| formula | symmetry | method | remark | result |
|---|---|---|---|---|
| KRhF6 | R-3, no. 148 | MS0 | other calculations of this phase find no net moment | total spin moment per formula unit 2.0 μB |
| Na2Y2(PO4)2(SO4) | Cc, no. 9 | r2SCAN | - | net moment 0.00 μB per formula unit |